Calculated properties

Formula & Space group & Theory & Result \\
\hline
LuIr3Ge2 & Imma, #74 & DFT (LDA) & conventional cell volume (24 atoms) 389.5 Å³; volume per atom 16.23 Å³ \\
USiTe3 & R-3, #148 & DFT-PBE & unit cell volume (hexagonal axes, Z = 6) 1096 Å³ \\
AgSbF4 & P4/mmm, #123 & DFT-PBEsol & conventional cell volume (6 atoms) 86.16 Å³ \\
Mg(OH)2·H2O & P1, #1 & r²SCAN+rVV10 & cell volume V 128.8 Å³; number of formula units Z 2; volume per atom 8.050 Å³ \\
SrLaCuSe3 & Pnma & r²SCAN+rVV10 & conventional cell volume (Z = 4) 597.6 Å³ \\
Ba2ZrTiS6 & P21/c & r²SCAN+rVV10 & conventional cell volume 469.6 Å³; number of formula units Z 2 \\
Hf4PtCd & C2/m, #12 & PET-MAD-S 1.6 (machine-learned potential) & unit cell volume 243.6 Å³; number of formula units Z 2 \\
Lu2TaNbO8 & C2, #5 & DFT-PBE & unit cell volume (24 atoms) 287.3 Å³; volume per atom 11.97 Å³ \\
TlSnI3 & R-3, #148 & PET-OMat-S (machine-learned potential) & volume of the conventional unit cell (hexagonal axes) 1427 Å³; number of formula units Z 6 \\
Zr2AgZn & P4/mmm, #123 & hybrid DFT (HSE06) & conventional cell volume 77.10 Å³; number of atoms in the cell 4; volume per atom 19.27 Å³ \\
Nb2O5 & Pbam, #55 & DFT (r2SCAN) & volume of the conventional unit cell 240.8 Å³; number of atoms in the cell 14; volume per atom 17.20 Å³ \\
NdMnCoSiC & C2/m, #12 & DFT (r2SCAN) & cell volume V (20 atoms) 291.4 Å³ \\